Computed values

Ag1 C4 Mg3 O12 (C2, monoclinic) | HSE06 | largest magnitude of the magnetisation integrated over one Ag-centred atomic sphere 0.49 μ_B